DFT results

Calculations on the (111) surface of PdAl2 in Fm-3m with r2SCAN yield a work function Φ of 4.13 eV. With r2SCAN, we obtain for the Ti5Si4(210) surface in P4_12_12 a work function Φ of 4.06 eV. Calculations on a thin (100)-oriented layer of YCu2Si2 (film thickness ~8 Å) with OFR2 yield a work function Φ of 4.14 eV. Calculations on the PrNi2Ge2(101) surface in I4/mmm (Ni termination above Ge) with r2SCAN yield a work function Φ of 4.82 eV. With r2SCAN, we obtain for the Rh2CrSn(101) surface in I4/mmm (Rh termination above Sn) a work function Φ of 4.39 eV. Calculations on Zn substituting for Sb in a sheet of SbBO3 (1 in 6) with LDA (remark: doubtful) yield a work function Φ of 6.40 eV. Calculations on the (10-12) surface of KGd2H2Se2 in P63/mmc with r2SCAN yield a work function Φ of 3.64 eV. With r2SCAN, we obtain for the Ni3InGa2(10-11) surface in P6/mmm (NSP calculation) a work function Φ of 4.35 eV. With r2SCAN, we obtain for the cubic Laves phase LuAl2(111) surface (Lu termination above Al) a work function Φ of 3.44 eV. With r2SCAN, we obtain for the B2 SmTl(100) surface (Sm termination above Tl) a work function Φ of 3.28 eV. With r2SCAN, we obtain for the OsSn(100) surface in P2_13 a work function Φ of 4.52 eV. Calculations on the Ba2Mg17(11-20) surface in R-3m (2 Mg termination above Mg) with r2SCAN yield a work function Φ of 3.59 eV. With r2SCAN, we obtain for the CaFe4Al8(100) surface in I4/mmm (Al termination above Al and 4 Fe) a work function Φ of 4.39 eV. Calculations on the Ti2MnCoRh2Ga2(100) surface in P-4m2 (TiMnRhGa termination above TiCoRhGa) with r2SCAN yield a work function Φ of 4.51 eV. With r2SCAN, we obtain for the kesterite Cu2MgSnSe4(001) surface (Sn (out of CuSn) termination above 2 Se) a work function Φ of 5.08 eV. Calculations on the (10-10) surface of Ca3Mg3In2Ga in P-62m (13.7 Å film) with HSE06 (remark: doubtful) yield a work function Φ of 3.17 eV.